orthorhombic ScIn2S4 (Imma) by DFT (r2SCAN) → S a-axis RMS displacement at 298 K 0.107 angstrom, S rms displacement from equilibrium along b, ⟨u_b²⟩^(1/2), at 298 K 0.122 angstrom, root-mean-square displacement of sulfur along the c axis at 298 K 0.114 angstrom